When Ba2SeF2 (space group Fddd, no. 70) is calculated with r2SCAN+rVV10, the mean Bader charge (Ba) is 1.58 e, the mean Bader charge (Se) is -1.44 e and the mean Bader charge (F) is -0.86 e.

When Ag3VS4 (space group P-43m) is calculated with r2SCAN+rVV10, the mean Bader charge (Ag) is 0.44 e, the mean Bader charge (V) is 1.55 e and the mean Bader charge (S) is -0.71 e.

We ran DFT-r2SCAN on LaMgCuIn (space group F-43m) and found that its mean Bader charge (La) is 1.22 e, its mean Bader charge (Mg) is 1.43 e, its mean Bader charge (Cu) is -1.10 e and its mean Bader charge (In) is -1.55 e.

We ran DFT-r2SCAN on Ni9Nb2La (space group R-3m, no. 166) and found that its mean Bader charge (La) is 1.35 e, its mean Bader charge (Nb) is 1.07 e and its mean Bader charge (Ni) is -0.39 e.

When GdCuAl (space group P-62m) is calculated with DFT-r2SCAN, the mean Bader charge (Gd) is 1.35 e, the mean Bader charge (Cu) is -1.57 e and the mean Bader charge (Al) is 0.22 e.

When Sn3Ag2Se6 (space group C2/m, no. 12) is calculated with DFT-r2SCAN, the mean Bader charge (Ag) is 0.39 e, the mean Bader charge (Sn) is 1.16 e and the mean Bader charge (Se) is -0.71 e.

When C6H20CuN4O6 (space group P-1, no. 2) is calculated with r2SCAN+rVV10, the mean Bader charge (N) is -1.15 e, the mean Bader charge (H) is 0.32 e, the mean Bader charge (Cu) is 1.07 e, the mean Bader charge (C) is 0.80 e and the mean Bader charge (O) is -1.27 e.

We ran DFT-r2SCAN on PtTi (space group Pnma, no. 62) and found that its mean Bader charge (Ti) is 1.58 e and its mean Bader charge (Pt) is -1.58 e.

We ran r2SCAN+rVV10 on TaBS (space group P-3m1, no. 164) and found that its mean Bader charge (Ta) is 1.73 e, its mean Bader charge (B) is -0.86 e and its mean Bader charge (S) is -0.87 e.

We ran DFT-r2SCAN on Tl2Pd4EuCa (space group P-6m2, no. 187) and found that its mean Bader charge (Ca) is 1.40 e, its mean Bader charge (Eu) is 1.35 e, its mean Bader charge (Pd) is -0.69 e and its mean Bader charge (Tl) is 0.01 e.

When Pu2TlNaCl8 (space group P2/m, no. 10) is calculated with r2SCAN+U, the mean Bader charge (Na) is 0.90 e, the mean Bader charge (Tl) is 0.77 e, the mean Bader charge (Pu) is 2.08 e and the mean Bader charge (Cl) is -0.73 e.

When 24R-SiC is calculated with DFT-r2SCAN, the mean Bader charge (Si) is 2.88 e and the mean Bader charge (C) is -2.88 e.

We ran r2SCAN+rVV10 on NbBaAs (space group P4/nmm, no. 129) and found that its mean Bader charge (Ba) is 0.91 e, its mean Bader charge (Nb) is 0.67 e and its mean Bader charge (As) is -1.58 e.

When Ir3SrGe7 (space group R-3c, no. 167) is calculated with DFT-r2SCAN, the mean Bader charge (Sr) is 1.38 e, the mean Bader charge (Ir) is -0.97 e and the mean Bader charge (Ge) is 0.22 e.

When NaBi(IO3)4 (space group Cc) is calculated with r2SCAN+rVV10, the mean Bader charge (Na) is 0.90 e, the mean Bader charge (Bi) is 2.16 e, the mean Bader charge (I) is 2.70 e and the mean Bader charge (O) is -1.16 e.

When kyawthuite (BiSbO4) (space group C2/c, no. 15) is calculated with DFT-r2SCAN, the mean Bader charge (Bi) is 2.06 e, the mean Bader charge (Sb) is 3.02 e and the mean Bader charge (O) is -1.27 e.

When BaSr2IrO6 (space group P21/c) is calculated with DFT-r2SCAN, the mean Bader charge (Ba) is 1.56 e, the mean Bader charge (Sr) is 1.62 e, the mean Bader charge (Ir) is 2.30 e and the mean Bader charge (O) is -1.18 e.

When MnYFrSe3 (space group Cmcm, no. 63) is calculated with r2SCAN+rVV10, the mean Bader charge (Fr) is 0.81 e, the mean Bader charge (Y) is 1.96 e, the mean Bader charge (Mn) is 1.03 e and the mean Bader charge (Se) is -1.27 e.

When CoCaO3 (space group P-1, no. 2) is calculated with r2SCAN+U, the mean Bader charge (Ca) is 1.64 e, the mean Bader charge (Co) is 1.61 e and the mean Bader charge (O) is -1.08 e.

We ran DFT-r2SCAN on Ni6SiSe2 (space group I4mm, no. 107) and found that its mean Bader charge (Ni) is 0.07 e, its mean Bader charge (Si) is 0.47 e and its mean Bader charge (Se) is -0.44 e.

When AgPdSb6 (space group C2/m, no. 12) is calculated with r2SCAN+rVV10, the mean Bader charge (Pd) is -0.49 e, the mean Bader charge (Ag) is -0.15 e and the mean Bader charge (Sb) is 0.11 e.

We ran r2SCAN+rVV10 on BiK3Se3 (space group P2_13, no. 198) and found that its mean Bader charge (K) is 0.80 e, its mean Bader charge (Bi) is 0.88 e and its mean Bader charge (Se) is -1.09 e.

When Ti2NiPtCu2Al2 (space group P-4m2) is calculated with DFT-r2SCAN, the mean Bader charge (Ti) is 1.43 e, the mean Bader charge (Ni) is -1.70 e, the mean Bader charge (Pt) is -2.59 e, the mean Bader charge (Cu) is -0.83 e and the mean Bader charge (Al) is 1.54 e.

When FeCo5Ge3 (space group P63/mcm) is calculated with DFT-r2SCAN, the mean Bader charge (Fe) is 0.40 e, the mean Bader charge (Co) is -0.07 e and the mean Bader charge (Ge) is -0.02 e.

When Al3Ga2Zn3 (space group Immm, no. 71) is calculated with DFT-r2SCAN, the mean Bader charge (Zn) is -0.32 e, the mean Bader charge (Ga) is -0.34 e and the mean Bader charge (Al) is 0.55 e.

We ran r2SCAN+U on FeCoNiO4 (space group Imma, no. 74) and found that its mean Bader charge (Ni) is 1.34 e, its mean Bader charge (Co) is 1.54 e, its mean Bader charge (Fe) is 1.80 e and its mean Bader charge (O) is -1.17 e.

We ran DFT-r2SCAN on Pt12Al3Sb (space group P4/mmm) and found that its mean Bader charge (Pt) is -0.63 e, its mean Bader charge (Al) is 2.16 e and its mean Bader charge (Sb) is 1.07 e.

When Hf2La2O5S2 (space group I4/mmm, no. 139) is calculated with DFT-r2SCAN, the mean Bader charge (La) is 2.03 e, the mean Bader charge (Hf) is 2.68 e, the mean Bader charge (O) is -1.36 e and the mean Bader charge (S) is -1.30 e.

When CuCoZr6 (space group I4/mmm, no. 139) is calculated with DFT-r2SCAN, the mean Bader charge (Zr) is 0.45 e, the mean Bader charge (Co) is -1.39 e and the mean Bader charge (Cu) is -1.28 e.

When FeAg3O4 (space group I-42m, no. 121) is calculated with r2SCAN+U, the mean Bader charge (Ag) is 0.79 e, the mean Bader charge (Fe) is 1.80 e and the mean Bader charge (O) is -1.04 e.

We ran r2SCAN+U on V2Zn2Cu3CsO10Cl (space group C2, no. 5) and found that its mean Bader charge (Cs) is 0.92 e, its mean Bader charge (Cu) is 1.21 e, its mean Bader charge (Zn) is 1.42 e, its mean Bader charge (V) is 2.29 e, its mean Bader charge (O) is -1.12 e and its mean Bader charge (Cl) is -0.75 e.

We ran DFT-r2SCAN on RuMo2Se4 (space group P-1) and found that its mean Bader charge (Ru) is 0.20 e, its mean Bader charge (Mo) is 1.01 e and its mean Bader charge (Se) is -0.56 e.